## BaCaZr$_{2}$O$_{6}$ (Amm2)
GGA-PBEsol results
unit cell volume (20 atoms): 287.3 Å³

## C$_{18}$H$_{12}$N$_{4}$ (P$\bar{1}$)
r2SCAN+D3(BJ)-ATM results
unit cell volume (34 atoms): 362.0 Å³

## Rb$_{4}$IrAuC$_{4}$ (P$\bar{3}$m1)
GGA-PBE results
unit cell volume: 277.5 Å³
number of atoms in the cell: 10
volume per atom: 27.75 Å³

## NbRu$_{5}$ (Cmmm)
HSE results
unit cell volume (Z = 2): 168.2 Å³

## SrCaFeGeO6 (F-43m)
r²SCAN results
unit cell volume (Z = 4): 439.1 Å³

## ZnPtAs$_{2}$ (R3m)
SevenNet-l3i5 (machine-learned potential) results
remark: doubtful: it relaxed to a cell whose proportions differ from the given one's by over 8%
unit cell volume (hexagonal axes, 12 atoms): 270.8 Å³

## MnCu$_{2}$Ga$_{3}$ (P4/mmm)
MACE-MPA-0 (machine-learned potential) results
volume of the conventional unit cell: 82.52 Å³
number of atoms in the cell: 6

## CaSr$_{4}$ (R$\bar{3}$m)
PET-OMAD-S (machine-learned potential) results
conventional cell volume (hexagonal axes): 741.5 Å³
number of formula units Z: 3

## YMnNi$_{4}$ (F$\bar{4}$3m)
r²SCAN results
unit cell volume (Z = 4): 327.4 Å³

## rock-salt BaTe (Fm-3m)
DFT-LDA results
unit cell volume (Z = 4): 325.1 Å³

## In5B2AsSb6 (R3m)
PET-OMAD-S (machine-learned potential) results
volume of the unit cell (hexagonal axes, Z = 3): 1196 Å³

## Zr$_{3}$TiSe$_{8}$ (R$\bar{3}$m)
HSE06+D3 results
volume of the unit cell (hexagonal axes): 931.6 Å³
number of formula units Z: 3
volume per atom: 25.88 Å³

## Mn3Ir (P63/mmc)
GGA-PBEsol results
conventional cell volume: 90.17 Å³
number of formula units Z: 2

## LiYAlB$_{6}$ (Pmma)
r²SCAN results
cell volume: 174.1 Å³
number of formula units Z: 2
volume per atom: 9.670 Å³

## Gd$_{3}$OsAl$_{3}$Ge$_{2}$ (P$\bar{6}$2m)
r²SCAN results
unit cell volume: 182.1 Å³
number of atoms in the cell: 9
volume per atom: 20.23 Å³

## Ca$_{2}$Rh (Fm$\bar{3}$m)
r²SCAN results
unit cell volume: 325.0 Å³
number of atoms in the cell: 12
volume per atom: 27.08 Å³